{"compound": "Pr2Ni2Sn", "space_group": "Immm", "system": "(112) surface", "method": "r2SCAN meta-GGA", "molecular N2 adsorption energy (DFT, r2SCAN) [eV]": -0.99}